Simulation summary

| Crystal | Space group | System | Theory | ΔH_f (E_F = E_VBM + E_g/2) [eV] |
|---|---|---|---|---|
| Bi2OS2 | P4/nmm | Ho atom occupying a Bi lattice site (Ho_Bi), site 2c at 0.25 0.25 0.09, in the growth that favours it most | r²SCAN+rVV10 with HSE06 band edges | 0.47 |